Calculated properties

When a 2D sheet of Mo2S2SeTe (biaxially strained in plane by +1.6%) is calculated with DFT (PBEsol), the freestanding-film absorptance A(589 nm) is 11.07 % and the freestanding-film absorptance A(193 nm) is 8.856 %.